Calculated properties

CuHg₂InTe₄ (Cm), +3.6% biaxial strain in the (010) plane, other dimensions held
functional: r2SCAN
theoretical E_gap: 0.00 eV